{"formula": "Ti6ZnBi", "sg": "P-6m2", "xc": "r2SCAN", "magnetisation [T]": 0.027, "spin polarisation at Fermi level [%]": 18}
{"formula": "BaCu2MnBr8", "sg": "C2/m", "xc": "r2SCAN+U+rVV10", "magnetisation [T]": 0.098, "spin polarisation at Fermi level [%]": 100}
{"formula": "K2Np2TiS6", "sg": "C2/m", "xc": "r2SCAN+rVV10", "magnetisation [T]": 0.32, "spin polarisation at Fermi level [%]": 100}
{"formula": "W2O5", "sg": "P2/m", "xc": "r2SCAN", "magnetisation [T]": 0.00, "size of the spin polarisation at Fermi level [%]": 0.00}